1. Ge1 Mn3 N1 (I4/mcm): r2SCAN+SOC orbital moments (spins along c, N) -0.003 μB, orbital moments (spins along a, N) 0.000 μB
2. C2 Fe1 Sc1 (Amm2): r2SCAN+SOC orbital moments (spins along a, Sc) 0.000 μB
3. Co2 Sc5 Te1 (I4/mcm): r2SCAN+SOC orbital moments (spins along c, Co) 0.047 μB
4. Hf1 Mn1 Zn4 (F-43m): r2SCAN+SOC orbital moments (spins along [110], Mn) -0.014 μB